DFT results

formula; space group; theory; result
BaRuAs; #129; r2SCAN+rVV10; "stiffness coefficient c11 109 GPa; stiffness coefficient c12 25.7 GPa; stiffness coefficient c13 14.7 GPa; stiffness coefficient c33 33.9 GPa; stiffness coefficient c44 5.5 GPa; stiffness coefficient c66 59.8 GPa"
SrNi2Ti2O7; #42; r2SCAN+U; "stiffness coefficient c44 87.6 GPa; stiffness coefficient c55 30.8 GPa; stiffness coefficient c66 91.7 GPa"